DFT results

formula  symmetry  case  functional  isomer shift against a source of ¹⁸⁹Ir (Os) [mm/s]
OsTe₂Cl₁₂  P-1  189Os Mössbauer spectrum  r2SCAN+rVV10  0.92
C₆H₁₈O₆OsP₃S₆  C2/c  189Os Mössbauer spectrum  r2SCAN+rVV10  1.40
Rh₃OsPa₄  Pmm2  189Os Mössbauer spectrum  r2SCAN  -2.71